First-principles data

## Bi7Si (Pm-3m)
revPBE results
remark: doubtful: it includes the strain energy of another functional's geometry
mixing energy relative to Si and Bi in the Pm-3m structure: 139.2 meV/atom